According to r²SCAN, the (101) surface plane of MnCoAl2 intermetallic [I4/mmm, #139] has a work function φ of 3.8 eV.
According to r²SCAN, Ta2Co2Rh intermetallic [P4/mbm, #127] has an unscreened Drude ħω_p of 3.37 eV, a smallest principal value of unscreened ħω_p of 2.89 eV, a lowest plasmon energy of 15.33 eV, a solar absorptivity of the opaque material of 43 %, a light transmittance τ_v of a 10 nm layer of 20 % and a width of the energy range where the principal components of Re ε differ in sign of 0.00 eV.
According to r²SCAN+D3(BJ), ordered Ta0.75Nb0.25Se2 [R3m, #160] has a D(E) averaged from about 0.4 eV below to about 0.4 eV above E_F of 0.575 states/eV per atom and a maximum phonon frequency at Γ (simulation cell) of 268.2 1/cm.
At the r²SCAN with HSE06 band edges level, interstitial O in HfZrO4 [Cmmm] shows a trap level E_t − E_v (0/2-) of 2.11 eV and a trap depth E_c − E_t (0/2-) of 3.19 eV.
According to r²SCAN, Ru2Ir3Zn intermetallic [P4/mmm, #123] has a reflectivity at 450 nm of 69 %, a reflectivity at 550 nm of 68 %, a reflectivity at 633 nm of 70 % and a reflectivity at 650 nm of 71 %.
According to r²SCAN, CaMg4Au intermetallic [Pmma, #51] has a calculated band gap including spin-orbit coupling of 0.00 eV.
According to r²SCAN, La3Au4Zn2 intermetallic [C2/m, #12] has an EFG tensor eigenvalue V_zz for Zn of 10.1 ×10²¹ V/m², an EFG asymmetry parameter η at the Zn site of 0.02, an absolute value of eQV_zz/h at the zinc nucleus of 29.9 MHz and a maximum zinc nuclear quadrupole resonance (NQR) frequency of 8.96 MHz.
At the r²SCAN+rVV10 level, the iridium platinum silver arsenide IrPt3Ag4As [Amm2, #38] shows a net magnetization of 0.0 μB/atom.
At the r²SCAN level, a (103)-oriented MgB2C2 surface [Ibam, #72] shows a surface energy σ of 1.3 J m-2.
At the r²SCAN level, BiCmRu2O7 [Imma] shows a nearest-neighbour Ru–O distance of 1.99 angstrom, a nearest-neighbour Bi–O distance of 2.24 angstrom and a shortest Cm–O bond length of 2.24 angstrom.
At the r²SCAN level, La2Pt3Al4Si2 [Cmmm] (remark: metallic, and in good metals electrons carry most of the heat) shows a bulk modulus divided by modulus of rigidity of 2.43, a longitudinal sound velocity of 4.82 km/s, a transverse acoustic velocity of 2.49 km/s, an average sound speed v_avg of 2.79 km/s, a characteristic Debye temperature Θ of 308 K and a minimum lattice thermal conductivity κ_min of 0.75 W/(m K).
According to PBEsol, Ta12FeOs3 intermetallic [I4/mmm, #139] has a volume per atom of 16 Å³/atom.
According to r²SCAN, the copper scandium oxide Cu5Sc5O13 [P1, #1] has a C11 of 227 GPa, a C12 of 103 GPa, a C13 of 99.9 GPa, a C22 of 327 GPa, a C23 of 108 GPa and a C33 of 212 GPa.
At the r²SCAN level, ZnTeO4 [P2/c, #13] shows a volume per atom of 11 Å³/atom.
At the r²SCAN+rVV10 level, the nickel zinc germanide Ni2Zn3Ge [Fd-3m, #227] shows a G of 56 GPa and a Young's modulus of 149 GPa.
According to r²SCAN, Hf2IrGa3 intermetallic [Cm, #8] has an average Bader volume of Hf of 14.4 Å³, an average Bader volume of Ir of 23.6 Å³ and an average Bader volume of Ga of 16.4 Å³.
According to r²SCAN, the mercury gallium aluminum sulfide HgGaAlS4 [I-4, #82] has a per-atom electron population of the occupied S(3p) states of 4.7 and a centroid of the occupied S 3p PDOS (E_VBM = 0) of -2.00 eV.
According to rev-vdW-DF2, a neutral Nb-on-Al antisite (site 6 of 6) in TaNb3Al12 [P2/m] (32-atom cell, from the pure elements) (remark: doubtful: it includes the strain energy of another functional's geometry) has a formation energy of 1.3 eV.
At the r²SCAN + SOC level, electron carriers in Sr2CaBi2 intermetallic [P-3m1, #164] (remark: The undoped crystal's own electrons and holes change the coefficient by 10 μV/K or more up to 10¹⁸ per cm³ at 600 K and up to 10¹⁹ at 900 K, and the second set's often at heavier doping and lower temperature too. Those values hang on the gap, and on giving electrons and holes the same relaxation time. r2SCAN usually makes a gap too narrow. HSE06 gives these bands a gap of 0.32 eV) shows a max. power factor/τ (T = 300 K) of 5.2 ×10¹⁰ W/(m K² s), a max. power factor/τ (T = 600 K) of 16 ×10¹⁰ W/(m K² s) and a max. power factor/τ (T = 900 K) of 29 ×10¹⁰ W/(m K² s).
At the HSE06 + SOC level, holes in SrAgSF [P4/nmm] shows a Seebeck coefficient (1e+18 cm⁻³ doping, 600 K) of 707 μV/K, a Seebeck coefficient (1e+19 cm⁻³ doping, 600 K) of 508 μV/K, a Seebeck coefficient (1e+20 cm⁻³ doping, 600 K) of 310 μV/K and a Seebeck coefficient (1e+21 cm⁻³ doping, 600 K) of 117 μV/K.
According to r²SCAN, Ca3Pd4Sn2P2 [P-3m1] has a per-atom electron population of the occupied Pd(4d) states of 9.5, a normalized first moment of the occupied Pd 4d projected density of states about E_F of -3.04 eV, a per-atom electron population of the occupied Sn(5s) states of 1.5, a normalized first moment of the occupied Sn 5s projected density of states about E_F of -7.35 eV, a per-atom electron population of the occupied Sn(5p) states of 2.7 and a normalized first moment of the occupied Sn 5p projected density of states about E_F of -3.12 eV.
At the r²SCAN+U level, the cesium cerium actinium oxide Cs3CeAc2O6 [C2/m, #12] shows an energy above the convex hull of 6 meV per atom and a volumetric mass density of 6.82 g/cm^3.
At the r²SCAN level, CuGaSeS [I212121, #24] (at 300 K) shows a phonon frequency at 50% of cumulative κ_lat (grain size 100 nm) of 50 1/cm and a phonon frequency at 90% of cumulative κ_lat (grain size 100 nm) of 95 1/cm.
At the r²SCAN+rVV10 level, C16H20Cl2FeMnN6O2 [P-1, #2] shows an electron density-of-states effective mass of 3.8 m0, an effective density of states at the conduction band edge at room temperature of 1.9e+20 cm⁻³, a gap to the next-higher conduction band in the same spin channel of 0.26 eV, a separation between E_c↑ and E_c↓ of 0.00 eV, a hole eff. mass of 33 m0 and a hole DOS effective mass of 8.1 m0.